{"formula": "SrPbTi6O14", "sg": "Pm", "xc": "MACE-MPA-0+D3(BJ) (machine-learned potential)", "volume of the unit cell [Å³]": 270.7, "number of formula units Z": 1, "volume per atom [Å³]": 12.31}
{"formula": "Pd2TeSe3", "sg": "P21", "xc": "MACE-MPA-0 (machine-learned potential)", "volume of the unit cell [Å³]": 259.3, "number of formula units Z": 2}
{"formula": "Tl3TbAs2O6", "sg": "P-3m1", "xc": "r2SCAN meta-GGA", "volume of the unit cell [Å³]": 222.4, "number of atoms in the cell": 12}
{"formula": "thallium(I) hexafluorophosphate", "sg": "R-3", "xc": "r²SCAN+SOC", "volume of the unit cell (hexagonal axes, 24 atoms) [Å³]": 344.7, "volume per atom [Å³]": 14.36}
{"formula": "HgFe2Br8", "sg": "C2/m", "xc": "r²SCAN+U+rVV10", "volume of the unit cell (Z = 2) [Å³]": 687.7}
{"formula": "Rb2PdAu2(CN)4", "sg": "C2/c", "xc": "r²SCANh", "volume of the unit cell [Å³]": 1127, "number of atoms in the cell": 52}
{"formula": "Mg3Al2P4", "sg": "C2/c", "xc": "HSE06 hybrid DFT", "volume of the unit cell (36 atoms) [Å³]": 714.9, "volume per atom [Å³]": 19.86}
{"formula": "K2H6SiO6", "sg": "R-3", "xc": "MACE-MPA-0 (machine-learned potential)", "volume of the unit cell (hexagonal axes, 45 atoms) [Å³]": 458.7}
{"formula": "ZrPtS2Se2", "sg": "P-3m1", "xc": "PBE+D3(BJ)", "volume of the unit cell (6 atoms) [Å³]": 123.5}
{"formula": "Si4Ge3Sn", "sg": "Pm", "xc": "r2SCAN meta-GGA", "volume of the unit cell [Å³]": 181.8, "number of atoms in the cell": 8}
{"formula": "magnesium nitride chloride", "sg": "R-3m", "xc": "HSE06 hybrid DFT", "volume of the unit cell (hexagonal axes, 12 atoms) [Å³]": 167.0}
{"formula": "ThSi2-type BaGe2", "sg": "I41/amd", "xc": "BLYP", "volume of the unit cell (12 atoms) [Å³]": 372.6}